According to r2SCAN+rVV10, K3GdBr3Cl3 [R3] has a μ0M of 0.24 T. At the r2SCAN+rVV10 level, alpha-metaboric acid (B₃H₃O₆) shows an elastic tensor component C44 of 1.7 GPa, an elastic tensor component C55 of 25.8 GPa and an elastic tensor component C66 of 3.4 GPa. At the r2SCAN meta-GGA level, Zr4Ti3 [P63/m] shows a mean Bader atomic volume of zirconium of 23.1 Å³ and a mean Bader atomic volume of titanium of 17.7 Å³. According to DFT (PBEsol), CrF₄Sr [I4/mcm] (AFM stacking of FM (101) layers) has a largest atomic spin magnetic moment of 2.953 μB and an E − E(FM start) of -4.08 meV per Cr atom. At the rVV10 level, Sr2HgI4 [R-3m] shows a minimum optical phonon frequency ω_min at the Γ point (imaginary modes negative) of 19.07 cm-1. According to r2SCAN+U, CsF₆NiPd [C2] has a n(Cs 5p) per atom summed over filled states of 6.0, a centroid of the occupied Cs 5p PDOS (E_VBM = 0) of -6.15 eV, a n(Ni 3d) per atom summed over filled states of 8.1, a centroid of the occupied Ni 3d PDOS (E_VBM = 0) of -2.60 eV, a n(Pd 4d) per atom summed over filled states of 7.9 and a centroid of the occupied Pd 4d PDOS (E_VBM = 0) of -3.03 eV. According to PET-MAD-S 1.6 (machine-learned potential), BaBr₂F₂Sr [P4mm] has a V/N of 23.7 Å^3/atom. According to r2SCAN meta-GGA, Cu3Au8Zn2 [Cmmm] has a Fermi-level density of states of 0.25 per eV per atom.